Calculated properties

| Compound | Space group | Theory | 400–700 nm absorption cross section per volume of a sphere in water in the small-particle limit [μm²/μm³] | 700–1350 nm absorption cross section per volume of a sphere in water in the small-particle limit [μm²/μm³] |
|---|---|---|---|---|
| Cu2 Mg1 S4 Sb1 | I-42m, #121 | r²SCAN | 8.1 | 5.2 |
| Hf1 N1 Zr3 | Cm, #8 | r²SCAN | 15 | 4.5 |